r2SCAN+SOC gives TaMo₂SiC₄ (P3m1) a cell volume V (8 atoms) of 100.1 Å³.

DFT-HSE06 predicts that BiCuTe₂ (P3m1) has a cell volume V (Z = 1) of 118.8 Å³ and a volume per atom of 29.71 Å³.

DFT-PBEsol gives Sr2O5I (C2) a cell volume V of 288.3 Å³ and a number of formula units Z of 2.

r2SCAN+D3(BJ) predicts that SrTa2O6 (C2/m) has a cell volume V (18 atoms) of 261.8 Å³.

DFT-r2SCAN gives Tl₈Al₄Si₂Te₃Se₁₁ (P1) a cell volume V of 873.3 Å³ and a number of atoms in the cell of 28.

DFT-PBE gives Sc₂Nb₂AuAg (Cm) a cell volume V of 231.6 Å³, a number of atoms in the cell of 12 and a volume per atom of 19.30 Å³.

DFT-HSE06 gives LiYTe₂ (P4/mmm) a cell volume V (4 atoms) of 113.7 Å³ and a volume per atom of 28.42 Å³.

DFT-PBEsol gives SrPtF₆ (R3̄m) a cell volume V (hexagonal axes, 24 atoms) of 317.4 Å³.